Q: What does r2SCAN+rVV10 give for tetragonal In2P4SnZn (space group I-4)?
A: The unit cell volume (Z = 2) is 382.1 Å³.

Q: What does r2SCAN give for 2H-Se2W?
A: The unit cell volume is 130.4 Å³ and the number of formula units Z is 2.

Task: estimate the r2SCAN+rVV10 result for 1T-TaTe2 (space group P-3m1).
Answer: unit-cell volume (Z = 1) 81.99 Å³

Q: What does r2SCAN+rVV10 give for MoP (space group Cmcm)?
A: The cell volume V is 111.2 Å³ and the number of atoms in the cell is 8.

Q: What does r2SCAN give for trigonal Bi2Mg2Sr (space group P-3m1)?
A: The cell volume V is 160.0 Å³, the number of formula units Z is 1 and the volume per atom is 32.00 Å³.

Q: What does PBEsol give for trigonal BGaN2 (space group P3m1)?
A: The cell volume is 34.21 Å³ and the number of formula units Z is 1.

Task: estimate the r2SCAN+rVV10 result for monoclinic P3Sr2U (space group C2/m).
Answer: cell volume (Z = 4) 634.1 Å³ and volume per atom 26.42 Å³

Task: estimate the LDA result for monoclinic Mg3SSe5Zn3 (space group Cm).
Answer: volume of the unit cell (24 atoms) 561.6 Å³

Task: estimate the PBEsol result for Cu3BiS4 (space group P-43m).
Answer: cell volume V (8 atoms) 158.8 Å³

Q: What does rMS-RPBEl give for hexagonal In4Pd2Sc3 (space group P-6)?
A: The unit-cell volume (Z = 1) is 185.8 Å³.

Task: estimate the r2SCAN result for orthorhombic GeHfRh (space group Pnma).
Answer: unit-cell volume 195.7 Å³ and number of atoms in the cell 12

Task: estimate the r2SCAN result for tetragonal O4RuTi (space group I41md).
Answer: cell volume V (Z = 4) 253.0 Å³ and volume per atom 10.54 Å³

Q: What does r2SCAN give for K2BeSnSb2 (space group R3m)?
A: The volume of the conventional unit cell (hexagonal axes, 18 atoms) is 577.3 Å³.

Q: What does r2SCAN give for hexagonal Be5Mn3Nb4 (space group P-6m2)?
A: The cell volume (12 atoms) is 149.5 Å³ and the volume per atom is 12.46 Å³.

Q: What does SOGGA give for tetragonal Mo3Nb5 (space group P4/mmm)?
A: The conventional cell volume (Z = 1) is 131.6 Å³.

Task: estimate the r2SCAN result for monoclinic O6SbTaTi (space group Cc).
Answer: volume of the unit cell 443.9 Å³, number of formula units Z 4 and volume per atom 12.33 Å³

Task: estimate the r2SCAN result for tetragonal CdF4KTl (space group I4mm).
Answer: volume of the unit cell (14 atoms) 257.6 Å³

Task: estimate the PET-MAD-S 1.6 (machine-learned potential) result for orthorhombic AlGa4InSb6 (space group Pmm2).
Answer: cell volume V 359.7 Å³ and number of formula units Z 1

Task: estimate the MACE-MPA-0 (machine-learned potential) result for BaSrAl2Ga2O8 (space group P-3).
Answer: volume of the unit cell (14 atoms) 204.1 Å³ and volume per atom 14.58 Å³

Q: What does PBEsol give for hexagonal LiNaS2 (space group P-6m2)?
A: The volume of the unit cell is 78.60 Å³ and the number of atoms in the cell is 4.

Q: What does r2SCAN give for orthorhombic AlPd6Zn5 (space group Immm)?
A: The unit-cell volume (Z = 2) is 335.0 Å³.

Q: What does r2SCAN give for In3AsTe3 (space group Pmm2)?
A: The unit cell volume is 242.5 Å³, the number of formula units Z is 1 and the volume per atom is 34.65 Å³.

Task: estimate the CHGNet 0.3.0 (machine-learned potential) result for tetragonal Ba2FeNbO6 (space group P4/mmm) (remark: not the ground state).
Answer: unit cell volume (Z = 1) 140.2 Å³

Task: estimate the rigid-ion Morse (force field) result for rhombohedral BaO6Sc2Ti (space group R32).
Answer: volume of the conventional unit cell (hexagonal axes, 30 atoms) 397.1 Å³ and volume per atom 13.24 Å³

Q: What does r2SCAN give for hexagonal OsSiZr (space group P-62m)?
A: The unit cell volume is 143.4 Å³ and the number of atoms in the cell is 9.

Task: estimate the HSE06+D3 result for CaMg2 (space group P63/mmc).
Answer: unit cell volume (12 atoms) 321.1 Å³

Q: What does HSE06+D3 give for ZnSb2Po2I4 (space group P3m1)?
A: The unit-cell volume (9 atoms) is 314.0 Å³ and the volume per atom is 34.89 Å³.

Q: What does rev-vdW-DF2 give for hexagonal GeS (space group P63/mmc)?
A: The unit cell volume is 81.33 Å³ and the number of atoms in the cell is 4.

Q: What does r2SCAN give for monoclinic MgNa3NbO5 (space group C2/c)?
A: The conventional cell volume is 902.4 Å³, the number of atoms in the cell is 80 and the volume per atom is 11.28 Å³.

Task: estimate the r2SCAN result for monoclinic N6Na3PaU2 (space group C2/m).
Answer: unit cell volume (Z = 2) 365.8 Å³

Q: What does PBE give for Hf3ZrO8 (space group Pmm2)?
A: The conventional cell volume (12 atoms) is 134.0 Å³.

Task: estimate the PBE result for trigonal PtSn2Zn (space group P-3m1).
Answer: unit cell volume 87.28 Å³, number of atoms in the cell 4 and volume per atom 21.82 Å³